Computed values

triclinic potassium copper chromium fluoride (KCuCrF6) (P-1, triclinic); r²SCAN; net magnetization 0.22 μB/atom